First-principles data

Ni3Rh2B2 in C2/m by r2SCAN (remark: metallic, and in good metals electrons carry most of the heat) => bulk over shear modulus 3.13, longitudinal sound speed 6.14 km/s, transverse sound speed 2.90 km/s, mean sound speed 3.27 km/s, Debye temperature 451 K, minimum lattice thermal conductivity 1.4 W/(m K)
Ga4In in C2/m by r2SCAN => formation energy 0.0 eV/atom